First-principles data

When Cs2Ge2S5 [C2/c] is calculated with r²SCAN+rVV10, the DOS-weighted average of E − E_VBM over occupied S 3p states is -1.80 eV.
When the 119Sn Mössbauer resonance in Bi2 Sn6 Sr1 [C2/m, monoclinic] is calculated with r²SCAN+rVV10, the average Mössbauer isomer shift (IS) referenced to CaSnO3 or SnO2 is 2.48 mm/s.
We ran r²SCAN+U on BaMn(CO3)F2 [P63/m] and found that its first-order pressure coefficient of the electronic gap is -24.4 meV/GPa, its computed dE_g/d ln V is 1.56 eV, its computed derivative of the smallest direct gap with respect to ln V is 1.34 eV, its fractional change in magnetic moment per fractional change in volume is 0.02 and its bulk modulus is 63.8 GPa.
When Fe1 K1 O8 Pd3 [Cm, monoclinic] is calculated with r2SCAN meta-GGA, the potassium electric field gradient (V_zz) is 3.29 ×10²¹ V/m², the (V_xx − V_yy)/V_zz at the K site is 0.36, the absolute value of the nuclear quadrupole coupling constant of potassium is 4.79 MHz, the highest nuclear quadrupole resonance frequency of potassium is 2.45 MHz, the iron electric field gradient (V_zz) is -2.34 ×10²¹ V/m² and the (V_xx − V_yy)/V_zz at the Fe site is 0.22.
We ran r2SCAN meta-GGA on Mg14 Ni1 Y1 [Amm2, orthorhombic] and found that its closest Mg–Ni contact distance is 2.73 Å, its first-neighbor distance r(Mg–Mg) is 2.88 Å and its closest Y–Ni contact distance is 3.10 Å.
When an Au1 Sb2 Sn4(100) slab [C2/m, monoclinic] (film thickness 5.9 Å) is calculated with r2SCAN meta-GGA, the mean nearest-neighbor separation is 2.854 Å, the film thickness (nucleus to nucleus) is 4.622 Å and the shortest interatomic contact is 2.793 Å.
We ran r²SCAN+rVV10 on Na1 Se2 Tb1 [R-3m, rhombohedral] (remark: 4f levels left out) and found that its E_hull is 0.0 meV/atom and its crystallographic density D_x is 5.59 g/cm^3.
We ran r2SCAN meta-GGA on P2 Ra1 Tc2 [I4/mmm, tetragonal] and found that its ħω_p (intraband, unscreened) is 4.01 eV, its lowest bare plasma energy over all polarisations is 2.03 eV, its position of the lowest plasmon resonance is 16.90 eV, its −ε_1/ε_2 at 633 nm is 0.06, its solar absorptance of an opaque sample is 52 % and its VLT (10 nm film) is 44 %.
We ran r2SCAN meta-GGA on Ni1 P4 Rh3 Ru4 [P-43m, cubic] and found that its volume per atom is 13.7 Å^3/atom.
When Lu3MoO6 [R-3] is calculated with PET-OMat-S (machine-learned potential), the lowest q = 0 optical phonon frequency ν_opt (minus sign if imaginary) is 89.79 cm⁻¹.
When Hf2NSe [P63/mmc] is calculated with DFT (PBEsol), the volume per atom is 15.0 Å^3/atom.
When Au1 K1 O1 [I4/mmm, tetragonal] is calculated with r2SCAN meta-GGA, the potassium electric field gradient (V_zz) is 2.43 ×10²¹ V/m², the (V_xx − V_yy)/V_zz at the K site is 0.96, the absolute value of the nuclear quadrupole coupling constant of potassium is 3.54 MHz, the highest nuclear quadrupole resonance frequency of potassium is 2.02 MHz, the oxygen electric field gradient (V_zz) is -11.7 ×10²¹ V/m² and the (V_xx − V_yy)/V_zz at the O site is 0.29.
We ran r2SCAN meta-GGA on CoNiRhIr [R3m] and found that its enthalpy of formation is 0.05 eV per atom.
When a substitutional Mn impurity at the Sb site in Ba4 Na1 O12 Sb3 [Im-3m, cubic] is calculated with r²SCAN with HSE06 band edges, the unpaired-spin count for q = +2 is 0.00, the unpaired-spin count for q = +1 is 1, the unpaired-spin count for q = 0 is 2, the unpaired-spin count for q = -1 is 3 and the unpaired-spin count for q = -2 is 4.
We ran r²SCAN with HSE06 band edges on a substitutional Co impurity at the Li site in Li4 Nb1 O12 Ta3 [R3, rhombohedral] (Wyckoff position 3a (0, 0, 0.75)) (remark: further charges may be stable) and found that its (3+/4+) CTL above the VBM is 0.75 eV, its (3+/4+) CTL below the CBM is 4.44 eV, its (2+/3+) CTL above the VBM is 1.39 eV, its (2+/3+) CTL below the CBM is 3.80 eV, its (+/2+) CTL above the VBM is 2.49 eV and its (+/2+) CTL below the CBM is 2.70 eV.
We ran r2SCAN meta-GGA on Cu1 P2 Sr2 [C2/m, monoclinic] and found that its elastic tensor component C11 is 108 GPa, its elastic tensor component C12 is 23.0 GPa, its elastic tensor component C13 is 46.0 GPa, its elastic tensor component C22 is 142 GPa, its elastic tensor component C23 is 28.5 GPa and its elastic tensor component C33 is 106 GPa.
When Co1 Mo2 Pt1 [Pmmm, orthorhombic] is calculated with r2SCAN meta-GGA, the σ_abs/V for a small spherical nanoparticle in water at λ = 400–700 nm is 8.5 μm²/μm³ and the σ_abs/V for a small spherical nanoparticle in water at λ = 700–1350 nm is 2.8 μm²/μm³.
When As2 Cu3 O8 [P-1, triclinic] is calculated with r²SCAN+rVV10 (remark: not the ground state), the net spin moment is 0.23 μB/atom.
We ran r²SCAN shifted to the HSE06 gap on La1 Mn1 N4 Sr1 [P21/m, monoclinic] and found that its n(589 nm) at 32° from c is 2.90, its n (E ∥ b, λ = 589 nm) is 3.10 and its n(589 nm) at 15° from the a axis is 3.13.
We ran r2SCAN meta-GGA on AuGeAs [C2] and found that its elastic tensor component C44 is 64.3 GPa, its elastic tensor component C55 is 61.6 GPa, its elastic tensor component C66 is 22.3 GPa, its elastic tensor component C15 is -26.6 GPa, its elastic tensor component C25 is -4.9 GPa and its elastic tensor component C35 is -49.7 GPa.
When a substitutional C impurity at the O site in Li1 O2 Pr1 [P21/c, monoclinic] (4e Wyckoff site, (x, y, z) = (0.41, 0.24, 0.98)) is calculated with r²SCAN with HSE06 band edges (remark: further charges may be stable), the PL band width W(300 K) for hole capture by the 0 state is 0.68 eV.
We ran MACE-MPA-0 (machine-learned potential) on B2 Ba3 O6 P2 Sr3 [P-6m2, hexagonal] and found that its bulk modulus K is 52 GPa.
We ran r2SCAN meta-GGA on Co3 Ni2 Pd1 [C2/m, monoclinic] and found that its bulk resistivity times mean free path along the axis where the product is largest is 11.1 ×10⁻¹⁶ Ω m² and its spin polarization of the current is 70 %.
When a F8 Mg2 Ni1 Sr1(110) slab [Cmmm, orthorhombic] (top layer a half-occupied layer of Mg, then F) is calculated with r²SCAN+U, the atom-projected moment m of the Ni atoms closest to the surface is 1.73 Bohr magnetons.